{"formula": "Hf2CoZn", "sg": "P4/mmm", "xc": "r2SCAN meta-GGA", "mean Bader charge (Hf) [e]": 1.24, "mean Bader charge (Co) [e]": -1.35, "mean Bader charge (Zn) [e]": -1.12}
{"formula": "Cr2 K2 Mn1 Se6", "sg": "C2/m", "xc": "r2SCAN+rVV10", "mean Bader charge (K) [e]": 0.80, "mean Bader charge (Mn) [e]": 1.20, "mean Bader charge (Cr) [e]": 1.28, "mean Bader charge (Se) [e]": -0.89}
{"formula": "As4 Te1 Y5", "sg": "C2/m", "xc": "r2SCAN+rVV10", "mean Bader charge (Y) [e]": 1.79, "mean Bader charge (As) [e]": -1.89, "mean Bader charge (Te) [e]": -1.40}
{"formula": "Ba2Ag7Ga2", "sg": "C2/m", "xc": "r2SCAN meta-GGA", "mean Bader charge (Ba) [e]": 1.24, "mean Bader charge (Ag) [e]": -0.33, "mean Bader charge (Ga) [e]": -0.08}
{"formula": "Y4SnN3", "sg": "P63/mmc", "xc": "r2SCAN meta-GGA", "mean Bader charge (Y) [e]": 1.81, "mean Bader charge (Sn) [e]": -1.21, "mean Bader charge (N) [e]": -2.00}
{"formula": "Cu1 Mg5 Rh1", "sg": "Cmcm", "xc": "r2SCAN meta-GGA", "mean Bader charge (Mg) [e]": 1.42, "mean Bader charge (Rh) [e]": -4.74, "mean Bader charge (Cu) [e]": -2.35}
{"formula": "C1 Se3 V3", "sg": "P2_1/m", "xc": "r2SCAN meta-GGA", "mean Bader charge (V) [e]": 1.40, "mean Bader charge (C) [e]": -1.81, "mean Bader charge (Se) [e]": -0.79}
{"formula": "At1 Cs1 O8 S2", "sg": "C2/m", "xc": "r2SCAN meta-GGA", "mean Bader charge (Cs) [e]": 0.93, "mean Bader charge (S) [e]": 4.01, "mean Bader charge (At) [e]": 1.87, "mean Bader charge (O) [e]": -1.35}
{"formula": "Ir2 Si1 Y1", "sg": "I4_1/amd", "xc": "r2SCAN meta-GGA", "mean Bader charge (Y) [e]": 1.86, "mean Bader charge (Ir) [e]": -1.63, "mean Bader charge (Si) [e]": 1.40}
{"formula": "CoTiV4O12", "sg": "C2", "xc": "r2SCAN+U", "mean Bader charge (Co) [e]": 1.47, "mean Bader charge (Ti) [e]": 2.43, "mean Bader charge (V) [e]": 2.26, "mean Bader charge (O) [e]": -1.08}
{"formula": "Br2 Hg1 O2 Ra2", "sg": "C2/m", "xc": "r2SCAN+rVV10", "mean Bader charge (Ra) [e]": 1.61, "mean Bader charge (Hg) [e]": 0.82, "mean Bader charge (O) [e]": -1.23, "mean Bader charge (Br) [e]": -0.79}
{"formula": "Ga1 In6 Zn1", "sg": "Amm2", "xc": "r2SCAN meta-GGA", "mean Bader charge (Zn) [e]": -0.06, "mean Bader charge (In) [e]": 0.04, "mean Bader charge (Ga) [e]": -0.15}
{"formula": "Na2 O7 P2 Zn1", "sg": "P4_2/mnm", "xc": "r2SCAN meta-GGA", "mean Bader charge (Na) [e]": 0.91, "mean Bader charge (Zn) [e]": 1.40, "mean Bader charge (P) [e]": 3.86, "mean Bader charge (O) [e]": -1.56}
{"formula": "Ba1 F6 Nb1", "sg": "P-1", "xc": "r2SCAN meta-GGA", "mean Bader charge (Ba) [e]": 1.78, "mean Bader charge (Nb) [e]": 2.72, "mean Bader charge (F) [e]": -0.75}
{"formula": "Ge4 Ir1 Rh3", "sg": "Pm", "xc": "r2SCAN meta-GGA", "mean Bader charge (Rh) [e]": -0.40, "mean Bader charge (Ir) [e]": -0.67, "mean Bader charge (Ge) [e]": 0.47}
{"formula": "Zr4MnCu3", "sg": "P4/mmm", "xc": "r2SCAN meta-GGA", "mean Bader charge (Zr) [e]": 1.18, "mean Bader charge (Mn) [e]": -0.91, "mean Bader charge (Cu) [e]": -1.27}
{"formula": "Ce1 Cr1 Na2 Se4", "sg": "P2/m", "xc": "r2SCAN meta-GGA", "mean Bader charge (Na) [e]": 0.86, "mean Bader charge (Ce) [e]": 1.81, "mean Bader charge (Cr) [e]": 1.27, "mean Bader charge (Se) [e]": -1.20}
{"formula": "Ru5 Sc1 V4", "sg": "P4/mmm", "xc": "r2SCAN meta-GGA", "mean Bader charge (Sc) [e]": 1.48, "mean Bader charge (V) [e]": 1.12, "mean Bader charge (Ru) [e]": -1.19}
{"formula": "O1 Sc1", "sg": "R-3m", "xc": "r2SCAN meta-GGA", "mean Bader charge (Sc) [e]": 1.45, "mean Bader charge (O) [e]": -1.45}
{"formula": "Sc3GaS6", "sg": "Cmc21", "xc": "r2SCAN meta-GGA", "mean Bader charge (Sc) [e]": 1.88, "mean Bader charge (Ga) [e]": 1.31, "mean Bader charge (S) [e]": -1.16}
{"formula": "As1 Cu7", "sg": "Fm-3m", "xc": "r2SCAN meta-GGA", "mean Bader charge (Cu) [e]": 0.05, "mean Bader charge (As) [e]": -0.34}
{"formula": "As1 Ba1 Bi1 Ni1", "sg": "P4/nmm", "xc": "r2SCAN+rVV10", "mean Bader charge (Ba) [e]": 1.27, "mean Bader charge (Ni) [e]": 0.01, "mean Bader charge (Bi) [e]": -0.48, "mean Bader charge (As) [e]": -0.80}
{"formula": "As2 Ca1 Pd5 Y1", "sg": "P4/mmm", "xc": "r2SCAN meta-GGA", "mean Bader charge (Ca) [e]": 1.35, "mean Bader charge (Y) [e]": 1.84, "mean Bader charge (Pd) [e]": -0.50, "mean Bader charge (As) [e]": -0.35}
{"formula": "Cs1 In1 O7 P2", "sg": "P2_1/c", "xc": "r2SCAN meta-GGA", "mean Bader charge (Cs) [e]": 0.91, "mean Bader charge (In) [e]": 2.17, "mean Bader charge (P) [e]": 3.88, "mean Bader charge (O) [e]": -1.55}
{"formula": "Ga3 Ti7", "sg": "C2/m", "xc": "r2SCAN meta-GGA", "mean Bader charge (Ti) [e]": 0.67, "mean Bader charge (Ga) [e]": -1.55}
{"formula": "Ca1 Ge1 P1 Ru2", "sg": "I4mm", "xc": "r2SCAN meta-GGA", "mean Bader charge (Ca) [e]": 1.42, "mean Bader charge (Ru) [e]": -0.40, "mean Bader charge (Ge) [e]": -0.08, "mean Bader charge (P) [e]": -0.54}
{"formula": "Rb2 S3", "sg": "Cmc2_1", "xc": "r2SCAN+rVV10", "mean Bader charge (Rb) [e]": 0.81, "mean Bader charge (S) [e]": -0.54}
{"formula": "Ag3 Ga5 Sr2", "sg": "P-4m2", "xc": "r2SCAN meta-GGA", "mean Bader charge (Sr) [e]": 1.40, "mean Bader charge (Ag) [e]": -0.50, "mean Bader charge (Ga) [e]": -0.26}
{"formula": "Ga3 Mg2 Zn5", "sg": "Ibam", "xc": "r2SCAN meta-GGA", "mean Bader charge (Mg) [e]": 1.57, "mean Bader charge (Zn) [e]": -0.26, "mean Bader charge (Ga) [e]": -0.61}
{"formula": "Cl8 K2 Sn1 Ti1", "sg": "P2/m", "xc": "r2SCAN+rVV10", "mean Bader charge (K) [e]": 0.86, "mean Bader charge (Ti) [e]": 2.09, "mean Bader charge (Sn) [e]": 1.43, "mean Bader charge (Cl) [e]": -0.65}
{"formula": "Ca3 Ni4 Sn2", "sg": "C2/m", "xc": "r2SCAN meta-GGA", "mean Bader charge (Ca) [e]": 1.35, "mean Bader charge (Ni) [e]": -0.74, "mean Bader charge (Sn) [e]": -0.54}
{"formula": "Mg4IrPdIn2", "sg": "P-6m2", "xc": "r2SCAN meta-GGA", "mean Bader charge (Mg) [e]": 1.50, "mean Bader charge (Ir) [e]": -3.24, "mean Bader charge (Pd) [e]": -2.40, "mean Bader charge (In) [e]": -0.18}